| Compound | Space group | Method | Result |
|---|---|---|---|
| monoclinic V2O5 | P21/c | r²SCAN+rVV10 | elastic constant (C11) 60.0 GPa; elastic constant (C12) 13.6 GPa; elastic constant (C13) 17.2 GPa; elastic constant (C22) 35.1 GPa; elastic constant (C23) 19.3 GPa; elastic constant (C33) 46.3 GPa |
| La2Ga4Al3 | Cmce | DFT (r2SCAN) | elastic constant (C44) 44.4 GPa; elastic constant (C55) 48.2 GPa; elastic constant (C66) 51.6 GPa |
| monoclinic Ni5Sr2Ge4 | C2/m | DFT (r2SCAN) | elastic constant (C11) 151 GPa; elastic constant (C12) 3.8 GPa; elastic constant (C13) 40.1 GPa; elastic constant (C22) 144 GPa; elastic constant (C23) 60.1 GPa; elastic constant (C33) 116 GPa |
| orthorhombic Ga2InN3 | Cmc21 | DFT (r2SCAN) | elastic constant (C11) 310 GPa; elastic constant (C12) 128 GPa; elastic constant (C13) 98.5 GPa; elastic constant (C22) 308 GPa; elastic constant (C23) 98.3 GPa; elastic constant (C33) 324 GPa |
| RhZn7 | Fm-3m | DFT (r2SCAN) | elastic constant (C11) 155 GPa; elastic constant (C12) 108 GPa; elastic constant (C44) 69.7 GPa |
| tetragonal CoFeTi6 | I4/mmm | DFT (r2SCAN) | elastic constant (C11) 186 GPa; elastic constant (C12) 102 GPa; elastic constant (C13) 86.4 GPa; elastic constant (C44) 74.2 GPa; elastic constant (C66) 85.0 GPa |
| monoclinic HgAsP | C2 | r²SCAN+rVV10 | elastic constant (C11) 103 GPa; elastic constant (C12) 8.8 GPa; elastic constant (C13) 34.6 GPa; elastic constant (C22) 107 GPa; elastic constant (C23) 8.6 GPa; elastic constant (C33) 34.4 GPa |
| triclinic K2H7P3O9 | P-1 | DFT (r2SCAN) | elastic constant (C45) 2.5 GPa; elastic constant (C46) -0.8 GPa; elastic constant (C56) 2.5 GPa |
| monoclinic Sr2N2F | C2/c | DFT (r2SCAN) | elastic constant (C44) 30.8 GPa; elastic constant (C55) 34.1 GPa; elastic constant (C66) 24.3 GPa; elastic constant (C15) 3.8 GPa; elastic constant (C25) 1.4 GPa; elastic constant (C35) 12.3 GPa |
| BaSeS3 | Pnma | r²SCAN+rVV10 | elastic constant (C11) 37.3 GPa; elastic constant (C12) 13.3 GPa; elastic constant (C13) 25.0 GPa; elastic constant (C22) 83.0 GPa; elastic constant (C23) 22.9 GPa; elastic constant (C33) 63.1 GPa |
| orthorhombic Ga8Ag3La3 | Immm | DFT (r2SCAN) | elastic constant (C44) 46.8 GPa; elastic constant (C55) 36.5 GPa; elastic constant (C66) 68.2 GPa |
| Mg3Cu | Pnma | DFT (r2SCAN) | elastic constant (C11) 68.4 GPa; elastic constant (C12) 47.0 GPa; elastic constant (C13) 40.2 GPa; elastic constant (C22) 86.3 GPa; elastic constant (C23) 26.4 GPa; elastic constant (C33) 90.0 GPa |
| monoclinic Al2Sr3P4 | C2/c | DFT (r2SCAN) | elastic constant (C46) 2.7 GPa |
| Sc4RhZnGa2 | R-3m | DFT (r2SCAN) | elastic constant (C11) 170 GPa; elastic constant (C12) 69.4 GPa; elastic constant (C13) 51.3 GPa; elastic constant (C33) 197 GPa; elastic constant (C44) 39.0 GPa; elastic constant (C14) -19.8 GPa |
| tetragonal AlZnRh2 | P4/mmm | DFT (r2SCAN) | elastic constant (C11) 331 GPa; elastic constant (C12) 145 GPa; elastic constant (C13) 148 GPa; elastic constant (C33) 315 GPa; elastic constant (C44) 119 GPa; elastic constant (C66) 116 GPa |
| hexagonal Ga2CaP2 | P63/mmc | DFT (r2SCAN) | elastic constant (C11) 151 GPa; elastic constant (C12) 36.5 GPa; elastic constant (C13) 33.2 GPa; elastic constant (C33) 137 GPa; elastic constant (C44) 50.1 GPa |
| Ca2GeSi | Amm2 | DFT (r2SCAN) | elastic constant (C11) 116 GPa; elastic constant (C12) 28.2 GPa; elastic constant (C13) 28.2 GPa; elastic constant (C22) 104 GPa; elastic constant (C23) 27.7 GPa; elastic constant (C33) 100 GPa |
| monoclinic Zn3Ni2Ca4 | C2/m | DFT (r2SCAN) | elastic constant (C44) 23.1 GPa; elastic constant (C55) 22.3 GPa; elastic constant (C66) 34.3 GPa; elastic constant (C15) -5.5 GPa; elastic constant (C25) -5.6 GPa; elastic constant (C35) 8.3 GPa |
| Sr2Fe2OSe2F2 | I4/mmm | DFT (r2SCAN) | elastic constant (C11) 149 GPa; elastic constant (C12) 66.3 GPa; elastic constant (C13) 48.9 GPa; elastic constant (C33) 79.8 GPa; elastic constant (C44) 43.4 GPa; elastic constant (C66) 49.5 GPa |
| monoclinic BiSb3Te6 | Cm | r²SCAN+rVV10 | elastic constant (C11) 33.6 GPa; elastic constant (C12) 16.2 GPa; elastic constant (C13) 20.7 GPa; elastic constant (C22) 75.1 GPa; elastic constant (C23) 21.6 GPa; elastic constant (C33) 68.6 GPa |
| orthorhombic La3BC3 | Cmcm | DFT (r2SCAN) | elastic constant (C11) 163 GPa; elastic constant (C12) 55.9 GPa; elastic constant (C13) 44.5 GPa; elastic constant (C22) 149 GPa; elastic constant (C23) 92.8 GPa; elastic constant (C33) 155 GPa |
| orthorhombic Pt3Sr4P | Pmm2 | DFT (r2SCAN) | elastic constant (C11) 114 GPa; elastic constant (C12) 26.0 GPa; elastic constant (C13) 35.8 GPa; elastic constant (C22) 81.5 GPa; elastic constant (C23) 35.1 GPa; elastic constant (C33) 73.9 GPa |
| orthorhombic Zn4NiSc | Pmma | DFT (r2SCAN) | elastic constant (C11) 110 GPa; elastic constant (C12) 95.0 GPa; elastic constant (C13) 88.7 GPa; elastic constant (C22) 154 GPa; elastic constant (C23) 63.2 GPa; elastic constant (C33) 166 GPa |
| La2Ru2CP2 | C2/m | DFT (r2SCAN) | elastic constant (C46) 0.9 GPa |
| Hf2Nb3P2 | C2/m | DFT (r2SCAN) | elastic constant (C11) 257 GPa; elastic constant (C12) 121 GPa; elastic constant (C13) 139 GPa; elastic constant (C22) 290 GPa; elastic constant (C23) 138 GPa; elastic constant (C33) 264 GPa |
| triclinic CuSeO4·5H2O | P-1 | r²SCAN+rVV10 | elastic constant (C45) -0.4 GPa; elastic constant (C46) -3.9 GPa; elastic constant (C56) 1.6 GPa |
| monoclinic IrCrTe4 | C2/m | r²SCAN+rVV10 | elastic constant (C11) 55.2 GPa; elastic constant (C12) 43.6 GPa; elastic constant (C13) 28.0 GPa; elastic constant (C22) 107 GPa; elastic constant (C23) 30.1 GPa; elastic constant (C33) 104 GPa |
| SrIr2P2 | C2/c | DFT (r2SCAN) | elastic constant (C44) 63.0 GPa; elastic constant (C55) 43.1 GPa; elastic constant (C66) 60.8 GPa; elastic constant (C15) 6.6 GPa; elastic constant (C25) 6.5 GPa; elastic constant (C35) 12.8 GPa |
| monoclinic ScP3O9 | Cc | DFT (r2SCAN) | elastic constant (C44) 40.8 GPa; elastic constant (C55) 43.8 GPa; elastic constant (C66) 54.7 GPa; elastic constant (C15) -17.7 GPa; elastic constant (C25) 1.5 GPa; elastic constant (C35) 3.6 GPa |
| monoclinic AlZnCa | C2/m | DFT (r2SCAN) | elastic constant (C11) 95.3 GPa; elastic constant (C12) 22.8 GPa; elastic constant (C13) 30.1 GPa; elastic constant (C22) 117 GPa; elastic constant (C23) 32.6 GPa; elastic constant (C33) 96.3 GPa |
| ZrSeS | P21/m | r²SCAN+rVV10 | elastic constant (C44) 10.3 GPa; elastic constant (C55) 9.7 GPa; elastic constant (C66) 50.4 GPa; elastic constant (C15) 2.7 GPa; elastic constant (C25) -2.6 GPa; elastic constant (C35) 0.9 GPa |
| Ca2YPt3 | Cmmm | DFT (r2SCAN) | elastic constant (C11) 138 GPa; elastic constant (C12) 60.5 GPa; elastic constant (C13) 60.7 GPa; elastic constant (C22) 133 GPa; elastic constant (C23) 60.2 GPa; elastic constant (C33) 130 GPa |